Simulation summary

compound & symmetry & method & result \\
\hline
CrCo$_2$ZnC & #123 & r²SCAN & N_3d(E$_F$) of Cr in states/(eV·Cr atom) 0.79; N_3d(E$_F$) of Co in states/(eV·Co atom) 1.07; N_3d(E$_F$) of Zn in states/(eV·Zn atom) 0.024; N_2p(E$_F$) of C in states/(eV·C atom) 0.21 \\
Ba$_3$Ag$_4$Ge$_4$ & #71 & r²SCAN & N_5d(E$_F$) of Ba in states/(eV·Ba atom) 0.49; N_4d(E$_F$) of Ag in states/(eV·Ag atom) 0.094; N_4s(E$_F$) of Ge in states/(eV·Ge atom) 0.027; N_4p(E$_F$) of Ge in states/(eV·Ge atom) 0.76 \\
Ta$_2$MoTe$_6$ & #8 & r2SCAN+rVV10 & N_5d(E$_F$) of Ta in states/(eV·Ta atom) 1.08; N_4d(E$_F$) of Mo in states/(eV·Mo atom) 1.28; N_5s(E$_F$) of Te in states/(eV·Te atom) 0.012; N_5p(E$_F$) of Te in states/(eV·Te atom) 0.21 \\
PdAg$_2$Bi & #216 & r²SCAN & N_4d(E$_F$) of Pd in states/(eV·Pd atom) 0.20; N_4d(E$_F$) of Ag in states/(eV·Ag atom) 0.040; N_6s(E$_F$) of Bi in states/(eV·Bi atom) 0.034; N_6p(E$_F$) of Bi in states/(eV·Bi atom) 0.46 \\